Simulation summary

crystal	space group	functional	remark	result
Zr8LiPdAg2	I4/mmm	DFT (LDA)	doubtful: it includes the strain energy of another functional's geometry	formation enthalpy -0.1 eV atom⁻¹
NiS	P4_2/mnm	DFT (r2SCAN)	-	reflectivity for light of wavelength 450 nm 58 %; reflectivity for light of wavelength 550 nm 68 %; reflectivity for light of wavelength 633 nm 70 %; reflectivity for light of wavelength 650 nm 70 %